crystal	space group	system	functional	remark	result
InPt2Mg	I4/mmm	ε_biax = -1.5% in the (001) plane	r2SCAN	-	electronic DOS in a window of about ±0.2 eV centered on the Fermi energy 0.205 states/eV per atom; average Fermi velocity 11.78 10⁵ m/s; elastic strain energy 5.112 meV/atom; average in-plane stress (tensile positive) -3.555 GPa
RuW	P4/nmm	-	HSE06	-	electronic DOS in a window of about ±0.2 eV centered on the Fermi energy 0.711 states/eV per atom
NiV5	P2/m	ε_biax = +0.5% in the (001) plane	BEEF-vdW	-	electronic DOS in a window of about ±0.2 eV centered on the Fermi energy 1.321 states/eV per atom; elastic strain energy 0.476 meV/atom; average in-plane stress (tensile positive) 1.204 GPa
Fe10Si	C2/m	(100) surface, 9.9 Å film	r2SCAN	-	electronic DOS in a window of about ±0.2 eV centered on the Fermi energy 0.646 states/eV per atom; spin polarization near the Fermi level -40.40 %; highest spin magnetic moment among all atomic sites 3.154 μB
cesium hexabromotungstate(V)	R-3m	+4.5% equibiaxial strain in (0001), other strain components zero	HSE06	doubtful: the average over energy may be far from the value at the Fermi level itself, and can even change the other way	electronic DOS in a window of about ±0.2 eV centered on the Fermi energy 0.664 states/eV per atom
rhodium monoboride	Immm	-	PBEsol	-	electronic DOS in a window of about ±0.2 eV centered on the Fermi energy 0.467 states/eV per atom; average Fermi velocity 3.546 10⁵ m/s; Drude ħω_p (rms average over x, y and z) 4.397 eV; ρ × λ (directional average) 11.22 10⁻¹⁶ Ω m²
CaGe2Zn2	I4/mmm	-	PBEsol	-	electronic DOS in a window of about ±0.2 eV centered on the Fermi energy 0.333 states/eV per atom; Drude ħω_p (rms average over x, y and z) 4.379 eV; in-plane Drude plasma frequency 4.538 eV; unscreened plasma frequency along c 4.043 eV; ρ × λ (directional average) 18.62 10⁻¹⁶ Ω m²; in-plane ρ0 × λ (⊥ c) 18.94 10⁻¹⁶ Ω m²
Sr3Ga2As4	C2/m	+0.5% uniaxial strain along [010]	BEEF-vdW	-	electronic DOS in a window of about ±0.2 eV centered on the Fermi energy 0.079 states/eV per atom